Simulation summary

| formula | space group | functional | remark | result |
|---|---|---|---|---|
| CdRuO4 | #13 | r²SCAN | - | net magnetic moment 0.00 μB/formula unit |
| tetragonal potassium antimony hexafluoride | #132 | r2SCAN+rVV10 | - | magnetic moment 0.00 μB per formula unit |
| Ni3TeO6 | R-3 | r2SCAN+U | - | magnetic moment 0.00 μB/formula unit |
| FeCo2Ni | P4/mmm | PBE | - | net moment 6.51 μB/formula unit |
| NiPdAuZn | #47 | PBEsol | - | magnetic moment per formula unit 0.24 μB |
| C4P2F12 | #2 | r2SCAN+rVV10 | - | magnetic moment 0.00 μB/formula unit |
| dicesium plutonyl tetrachloride | #12 | PBEsol+SOC | - | total spin moment 1.66 μB/formula unit |
| MoSn16Ge15Si31As | P1 | r²SCAN | - | net moment per formula unit 0.00 μB |
| SbSe2 | #12 | optB86b-vdW | - | net magnetic moment 0.00 μB per formula unit |
| NaVSi2O6 pyroxene | - | B3LYP | in its own antiferromagnetic order | net magnetic moment 0.00 μB per formula unit |
| Co2FeB2 | #127 | r2SCAN+SOC | another spin order may be lower | total magnetic moment 4.8 μB per formula unit |
| TaMoN2 | #59 | r²SCAN | - | net magnetic moment 0.00 μB/formula unit |